Calculated properties

DFT (r2SCAN) predicts that TiAl (P4/nmm) has a unit cell volume (Z = 2) of 65.30 Å³.